Simulation summary

GaCd3Cu8GdGe3Te4Se12 in Cm, #8 | r²SCAN+rVV10 | unit cell volume: 1542 Å³ | number of formula units Z: 2
Mo2STe3 in P-3m1, #164 | DFT (LDA) | cell volume V (12 atoms): 265.9 Å³
CrTiO4 in C2/m | r²SCAN+U | unit cell volume: 275.5 Å³ | number of atoms in the cell: 24
Tb5Ni2Te2 in Cmcm | DFT-r2SCAN | cell volume: 959.0 Å³ | number of atoms in the cell: 36
Na2SeO in P-6m2, #187 | BLYP | volume of the conventional unit cell (Z = 2): 164.6 Å³
Zn2Au4Sr2Ba3 in P-3m1, #164 | r²SCAN+rVV10 | unit-cell volume (11 atoms): 358.0 Å³
Cu3La3As4 in I-43d, #220 | r²SCAN+rVV10 | cell volume V: 827.2 Å³ | number of formula units Z: 4
SiO2 in Ima2, #46 | non-SCC DFTB (tight binding) | unit-cell volume: 402.5 Å³ | number of atoms in the cell: 24 | volume per atom: 16.77 Å³
AgY2ScC in P4/mmm | DFT-HSE06 | conventional cell volume: 108.9 Å³ | number of atoms in the cell: 5 | volume per atom: 21.78 Å³
Sn2TeS in P4/mmm | DFT-PBEsol | volume of the unit cell: 110.8 Å³ | number of atoms in the cell: 4
HgPbTe2 in Amm2, #38 | rev-vdW-DF2 | unit-cell volume: 256.3 Å³ | number of formula units Z: 2
tetragonal PbCsI3 | DFT-PBEsol | unit cell volume (10 atoms): 470.1 Å³
OsZr3C in P4/mmm, #123 | DFT-r2SCAN | volume of the conventional unit cell (Z = 1): 85.55 Å³ | volume per atom: 17.11 Å³
Mg4SeSTe2 in Ama2 | DFT-r2SCAN | unit cell volume: 918.8 Å³ | number of atoms in the cell: 32
MgSiSb2 in Pna21 | PET-MAD-S 1.6 (machine-learned potential) | volume of the unit cell (16 atoms): 484.0 Å³
AlCu2Pd in F-43m, #216 | DFT-r2SCAN | volume of the conventional unit cell: 207.5 Å³ | number of atoms in the cell: 16 | volume per atom: 12.97 Å³